When tetragonal WNd2C2 (P4_2/mnm, No. 136) is calculated with r2SCAN, the B0 is 139 GPa.
When Ba4SrSn5O15 (R-3m) is calculated with r2SCAN, the B0 is 160 GPa.
We ran GAM on hexagonal IrSrAs (P6_3/mmc, No. 194) and found that its B0 is 71 GPa.
We ran r2SCAN on tetragonal In4Pd25Mo3 (P4mm, No. 99) and found that its B0 is 183 GPa.
When rhombohedral Cr5S9 (R-3m, No. 166) is calculated with r2SCAN, the B0 is 54 GPa.
We ran PET-OMAD-S (machine-learned potential) on monoclinic Ga2InP2As (Cm, No. 8) and found that its B0 is 68 GPa.
When orthorhombic PdPt6Fe5 (Cmmm, No. 65) is calculated with EAM (force field), the B0 is 230 GPa.
We ran r2SCAN on hexagonal Ga3ZnSc3Ge2 (P-62m, No. 189) and found that its B0 is 92 GPa.
When hexagonal SrCa4P3O12F (P6_3, No. 173) is calculated with r2SCAN, the B0 is 93 GPa.
When monoclinic NbMnLaCaO6 (Pc, No. 7) is calculated with r2SCAN+U, the B0 is 92 GPa.
When tetragonal Ga4Au3IrCa2 (P-4m2, No. 115) is calculated with r2SCAN, the B0 is 100 GPa.
We ran r2SCAN+rVV10 on chalcopyrite GaInSb2 and found that its B0 is 50 GPa.
We ran HSE06+D3, Reuss's bound, as under hydrostatic pressure on alunite (KAl3S2O14H6) and found that its B0 is 62 GPa.
When rhombohedral CrAl3O6 (R32, No. 155) is calculated with r2SCAN+U, the B0 is 250 GPa.
We ran r2SCAN+U on alpha-V2Mn2O7 and found that its B0 is 85 GPa.
We ran r2SCAN on monoclinic Er3NdS6 (P2_1/m, No. 11) and found that its B0 is 80 GPa.
We ran r2SCAN on Ca2Zn3InAl4 (P-4m2) and found that its B0 is 63 GPa.
We ran r2SCAN on cubic Zn7CdSe8 (F-43m, No. 216) and found that its B0 is 63 GPa.
We ran r2SCAN on orthorhombic Ga2ZnNi5 (Cmmm, No. 65) and found that its B0 is 188 GPa.
When La3UO6Cl3 (P63/m) is calculated with r2SCAN, the B0 is 83 GPa.
We ran MACE-MPA-0 (machine-learned potential) on tetragonal Pt3ReSc2Si4 (P-4m2, No. 115) and found that its B0 is 172 GPa.
When Zr3Zn2Al3 (Cmcm) is calculated with r2SCAN, the B0 is 115 GPa.
We ran r2SCAN on tetragonal Mo5Nb4Zr (P4/mmm, No. 123) and found that its B0 is 205 GPa.
We ran r2SCAN on trigonal AlMg2Y3 (P-3m1, No. 164) and found that its B0 is 52 GPa.